DFT results

In on the Pt site in platinum boride Pt2B (P6_3/mmc) (1 of 16 replaced) was studied in PBEsol, where its substitution energy equals -0.1 eV.

Within r²SCAN+rVV10, hexagonal MoTe2(0001) covered by cubic ScPtSb(110) is found to have a W_sep of 0.607 J/m², a shortest distance across the interface of 2.71 Å and an interface dipole potential of -0.0681 eV.

Within r²SCAN+rVV10, Ag2CuSbTe4 (I-42m) is found to have an ε2 at 0.5 eV excluding the intraband (Drude) term of 15, an ε2 at 0.75 eV excluding the intraband (Drude) term of 13, an ε2 at 1 eV excluding the intraband (Drude) term of 8.2, an ε2 at 1.25 eV excluding the intraband (Drude) term of 7.3, an ε2 at 1.5 eV excluding the intraband (Drude) term of 7.6 and an ε2 at 2 eV excluding the intraband (Drude) term of 6.0.

V4Mo2Ru3 intermetallic (P-3m1) was studied in r²SCAN, where its ε2 at 3 eV excluding the intraband (Drude) term equals 28 and its ε2 at 5 eV excluding the intraband (Drude) term equals 12.

Experiment gives Ca12Al14O33 (I-43d) a refractive index of 1.611 (at 589 nm). Experiment gives Ca12Al14O33 (mayenite, I-43d) a refractive index of 1.643 (at 589 nm). Ca12Al14O33 (dodecacalcium hepta-aluminate) (I-4) was studied in r²SCAN shifted to the HSE06 gap, where its ordinary-ray index of refraction at a wavelength of 589 nm equals 1.64 and its real part of the refractive index for E ∥ c at 589 nm equals 1.65.

A dilute Zn impurity in Cu3Sn intermetallic (P6_3/mmc) was studied in r²SCAN, where its Cu-site substitutional solution enthalpy of Zn equals 0.11 eV, its E_sol(Zn_Cu) at the solubility limit equals 0.42 eV, its volume change per Zn atom substituting for Cu equals 3.2 Å3 and its binding energy between a vacancy and substitutional zinc on the copper site equals 0.40 eV.

Within r²SCAN, the Li–vacancy complex (Li_Zn–V_Zn) in InGaZnO4 (indium gallium zinc oxide) (P2/m) (ordered alloy structure) (remark: the host may rearrange around Li_Zn–v_Zn(0); the host may rearrange around v_Zn(+1); a lower state of v_Zn(+1) may be missing) is found to have an association energy (Li_Zn^{-} + V_Zn^{+} → (Li_Zn–V_Zn)^{0}, energy cost of separating the pair) of 0.65 eV.

ZnVO3 (C2/c) was studied in spin-polarised G₀W₀@HSE06 (with r²SCAN+U's spin-orbit coupling added), where its CBM spin splitting (G0W0+SOC, HSE06 starting point) equals 0.50 eV, its HSE06+G0W0 band gap with spin-orbit coupling equals 2.12 eV and its E(lowest empty d) − E_CBM (G₀W₀/HSE06 + SOC) equals 0.00 eV.

Within r²SCAN, the strontium gallium nitride Sr3GaN3 (P6_3/m) (T = 600 K) is found to have a median free path of the heat carriers of 22 nm, a median phonon group velocity (heat-carrying modes) of 2.8 km s⁻¹ and a median phonon lifetime (heat-carrying modes) of 6.9 ps.

the yttrium rhodium antimonide YRh6Sb4 (P-6m2) was studied in r²SCAN, where its product of resistivity and electron mean free path along the least favourable axis equals 30.5 ×10⁻¹⁶ Ω m².

the iron cobalt palladium nitride FeCo2PdN (P4/mmm) was studied in LDA, where its total magnetic moment per atom equals 1.2 μB per atom.

Within r²SCAN, CaAg2Zn4 intermetallic (I4/mmm) is found to have a D(EF) of 0.30 per eV per atom.

the sodium silver calcium fluoride NaAgCaF4 (Imma) was studied in r²SCAN, where its hole effective mass along the c axis equals 9.7 mₑ, its a-axis hole mass mh,a equals 11 mₑ and its hole effective mass along the b axis equals 19 mₑ.

Within r²SCAN, HfZrC2 (R-3m) is found to have an absorption cross section per unit volume of a small sphere in water from 400 to 700 nm of 16 μm²/μm³ and an absorption cross section per unit volume of a small sphere in water from 700 to 1350 nm of 6.7 μm²/μm³.

Within r²SCAN+U and HSE06, orthorhombic lithium hexafluoroferrate(III) is found to have a static εr of 8.

Na3OsO4(OH)2 (P2_1/m) was studied in HSE06, where its maximum magnitude of the atomic-sphere moment μ(Os) equals 0.38 Bohr magnetons and its maximum magnitude of the atomic-sphere moment μ(O) equals 0.13 Bohr magnetons.

Ca2Rh2Bi intermetallic (C2/c) was studied in r²SCAN, where its ε′(633 nm) equals 0.72 and its imaginary dielectric function ε2(633 nm) equals 15.

Within MS2, SrPdZnAs2 (I-4m2) (remark: doubtful: it includes the strain energy of another functional's geometry) is found to have a formation energy of -0.7 eV/atom.

the barium hafnium tungsten oxide BaHfWO6 (P-1) was studied in r²SCAN, where its V/N equals 16 Å3/atom.

Experimentally, V2O5 (Pmmn) has a thermal conductivity of 4.4 W/(m K) (298 K). V2O5 (vanadia) (C2/m) (T = 300 K) was studied in r²SCAN+rVV10, where its lattice contribution to the thermal conductivity parallel to a equals 6.3 W m-1 K-1, its b-direction phonon thermal conductivity kph equals 11 W m-1 K-1 and its c-axis phonon thermal conductivity kph equals 3.9 W m-1 K-1.

the hafnium magnesium titanium phosphide HfMgTi2P2 (I4mm) was studied in PBEsol, where its isotropic shear modulus μ (Hill approximation) equals 59.35 GPa, its Hill-averaged Young's modulus equals 154.8 GPa, its C11 equals 160.9 GPa, its C12 equals 112.3 GPa, its C13 equals 101.1 GPa and its C33 equals 247.0 GPa.

Within r²SCAN, ScZr9Al2 (P4/mmm) is found to have a V/N of 22 Å3/atom.

cubic ZnGa2O4(110) covered by delafossite PtCoO2(01-12) was studied in r²SCAN+rVV10 (remark: this method failed a lab check: work of separation), where its W_sep equals 1.40 J/m².

Bi on the P site (4-fold site) in CaBe2Ge2-type ThCo2P2 (1 of 12 replaced) was studied in vdW-DF2, where its electronic DOS in a window of about ±0.4 eV centered on the Fermi energy equals 0.556 states/eV per atom, its spin polarization P close to the Fermi level equals 0.26 %, its total spin magnetic moment of the cell equals 3.786 Bohr magnetons and its maximum site-projected spin moment equals 0.805 Bohr magnetons.